GGA-PBEsol predicts that neutral V_{Ta} (site 2 of 3) in monoclinic ZrTa5Mo6 in C2/m (24-atom simulation cell, with respect to the elemental phases) (remark: doubtful: it relaxed to a cell whose proportions differ from the given one's by over 8%) has a formation energy E_f of 4.69 eV.
r²SCAN gives orthorhombic Nb3W13 in Amm2 a spectral reflectance R(λ) at 450 nm of 53 %, a spectral reflectance R(λ) at 550 nm of 55 %, a spectral reflectance R(λ) at 633 nm of 59 % and a spectral reflectance R(λ) at 650 nm of 59 %.
r²SCAN gives rhombohedral ordered Sr0.5Ca0.5Zn in R3m a convex hull distance ΔE_hull of 21 meV/atom, a cohesive energy of 1.92 eV/atom and a density of 3.39 g cm⁻³.
r²SCAN gives monoclinic Li3Pm2ErS6 in C2/m an avg. Bader vol. (Li) of 4.0 Å³, an avg. Bader vol. (Pm) of 17.9 Å³, an avg. Bader vol. (Er) of 14.6 Å³ and an avg. Bader vol. (S) of 32.0 Å³.
r2SCAN+U predicts that monoclinic CrB2O4 in C2/c has a TN of 36 K, a T_ord (mean field) of 244 K, an asymptotic Curie temperature of -241 K, a total magnon bandwidth W_mag of 32 meV, a maximum magnon velocity v_max of 10 km/s and a minimum spin-wave velocity of 0.89 km/s.
HSE06 gives a (010)-oriented film of AcLaS4 (~8 Å thick, indexed on the ordered crystal's axes, outermost Ac replaced by Y) a theoretical min. direct gap of 2.315 eV.
r²SCAN gives NiGe on Ge(001) an interfacial energy of 1.13 J/m².
GGA-PBEsol predicts that rhombohedral Ir8SiO15 in R3 (short dopant–dopant distance) has an electronic density of states near the Fermi level (within about 0.4 eV) of 0.577 states/eV per atom.
rVV10 gives monoclinic W2N3Cl3 in Pm a lowest optical phonon frequency at Γ (imaginary shown as negative) of -102.2 cm-1.
r²SCAN predicts that orthorhombic CsCaBiF6 in Imma has a Cs-site Vzz of -6.22 ×10²¹ V/m², an asymmetry parameter of the electric field gradient at Cs of 0.74, a modulus of the cesium nuclear quadrupole coupling e²Qq/h of 0.516 MHz, a maximum cesium nuclear quadrupole resonance (NQR) frequency of 0.104 MHz, a Ca-site Vzz of -3.58 ×10²¹ V/m² and an asymmetry parameter of the electric field gradient at Ca of 0.16.
HSE06 predicts that Co migration by the interstitial mechanism in SiGe in F-43m (ordered zinc-blende, charge 0, unpaired electrons: 1) (remark: The lowest form's or the saddle's largest moves, in the smaller cell and then in HSE06, add up to over 0.8 Å, so HSE06's value is less sure; In HSE06 the form with 3 unpaired electrons is 0.11 eV lower, and its own barrier is 0.89 eV) has a barrier to long-range migration in three dimensions of 0.29 eV.
r2SCAN with HSE06 band edges gives La on Nd's site in Nd(SO4)(OH) in P21/c (in the growth that favours it most) (remark: further charges may be stable) a defect formation enthalpy with the Fermi energy at midgap of 0.00 eV.
r2SCAN+U gives 6H-A phase of Ba3NiSb2O9 a 5p orbital population per Ba atom (occupied states) of 5.9, a DOS-weighted average of E − E_VBM over occupied Ba 5p states of -10.45 eV, a 3d orbital population per Ni atom (occupied states) of 8.2, a DOS-weighted average of E − E_VBM over occupied Ni 3d states of -2.29 eV, a 5s orbital population per Sb atom (occupied states) of 0.7 and a DOS-weighted average of E − E_VBM over occupied Sb 5s states of -7.59 eV.
GGA-PBEsol gives Zr6TiV3Ag2 in Pmm2 (remark: doubtful) a volume per atom of 18.5 Å^3/atom.
r2SCAN+rVV10 with HSE06 band edges gives monoclinic Cu2SiSe3(010) covered by cubic AlAs(110) a valence band discontinuity ΔEv (positive if higher in AlAs) of -0.444 eV and a conduction band discontinuity ΔEc (positive if higher in AlAs) of 0.123 eV.
HSE06 predicts that rhombohedral K3Ag3SbAs in R3m (at p = 1.5 GPa) has a theoretical band gap of 1.78 eV.
r²SCAN gives KMgP3O9 in P-6c2 an in-plane (ab) hole effective mass of 7.9 m0 and a c-axis hole mass mh,c of 1.6 m0.
r²SCAN predicts that monoclinic Ca2LaCu4Ga2 in C2/m has a 4s orbital population per Ga atom (occupied states) of 1.4, an occupied Ga 4s band centre relative to EF of -6.49 eV, a 4p orbital population per Ga atom (occupied states) of 3.1 and an occupied Ga 4p band centre relative to EF of -2.28 eV.
N12-SX gives the tetragonal Ga2Te5 (101) surface in I4/m (15.4 Å slab) (remark: doubtful: it includes the strain energy of another functional's geometry) a γ_surf of 0.23 J/m².
r²SCAN gives FeAl3 in P42/mnm an average phonon frequency ⟨ω⟩ of 279 cm-1, a first-moment Debye temperature of 534 K, a largest phonon band gap of 11 cm-1, an E_ZPE of 51.8 meV/atom and a heat capacity per unit mass at constant volume and 298 K of 0.621 J/g·K.
r²SCAN predicts that monoclinic Sr2Pd2Zn3 in C2/m has a real part of the dielectric constant at a wavelength of 633 nm of -10 and an imaginary part of the dielectric constant at a wavelength of 633 nm of 8.9.
HSE06 gives rhombohedral Ga3Al4P3As4 in R3m (in the In3Al4P3As4 lattice) a theoretical min. direct gap of 1.471 eV.
GGA-PBEsol predicts that Cr_{Mn} (next to 4 Al and 8 Mn) in tetragonal Mn2FeAl in P4mm (1-in-16 replacement) (remark: doubtful) has a substitution energy E_sub of 0.48 eV.
r²SCAN gives YCuSn2 in P4/nmm a magnetization M of 0.00 μB/atom.
rVV10 gives Zr2SnPtS8 in P3m1 (remark: without LO-TO splitting) a highest Γ-point phonon frequency of 339 cm-1.
PET-OMat-S (machine-learned potential) gives tetragonal AlNb2Mo in P4/mmm a compression modulus of 161 GPa.
PBEsol+DMFT gives monoclinic RuGaC in P21/m a max. long-lived d moment (PM state) of 0.123 μ_B, a largest instantaneous d-shell magnetic moment of 1.572 μ_B and a quasiparticle mass enhancement 1/Z of 1.149.
optB88-vdW gives cubic Cr23C6 in Fm-3m (remark: doubtful: it includes the strain energy of another functional's geometry) a heat of formation of -0.11 eV/atom. Experimentally, it has a formation enthalpy of -328.44 kJ/mol (298 K).
r²SCAN predicts that hexagonal YMgPd2As2 in P63/mmc has an As-site Vzz of 7.69 ×10²¹ V/m², an asymmetry parameter of the electric field gradient at As of 0.00, a modulus of the arsenic nuclear quadrupole coupling e²Qq/h of 57.8 MHz and a maximum arsenic nuclear quadrupole resonance (NQR) frequency of 28.9 MHz.
r²SCAN predicts that monoclinic Sc10Pt4Cu3Ag3Sn6Sb4 in P2 has a magnetization M of 0.00 μB/atom.
GGA-PBEsol predicts that the rhombohedral KGdTe2 (10-10) surface in R-3m (7.7 Å slab) has a surface ionisation energy of 4.50 eV.
r²SCAN gives rhombohedral Mg3AsN in R-3c a density of 3.61 g cm⁻³, an energy relative to the most stable decomposition products of -35 meV/atom and a cohesive energy of 3.45 eV/atom.